First-principles data

## diamond cubic Si, antimony at a substitutional site adjacent to chlorine at an interstitial site
HSE06 results
pair binding energy (Fermi level at the conduction band minimum, > 0 is attractive): 0.49 eV
pair binding energy (neutral defects, > 0 is attractive): 0.49 eV

## Cl8Co2CsPd [R-3]
r2SCAN+U+rVV10 results
effective hole mass parallel to the ab plane: 2.9 m0
m*h,∥c: 3.0 m0